First-principles data

With PET-OMat-S (machine-learned potential), we obtain for orthorhombic BAlPSb (Pmm2) a unit cell volume of 77.39 Å³ and a number of atoms in the cell of 4.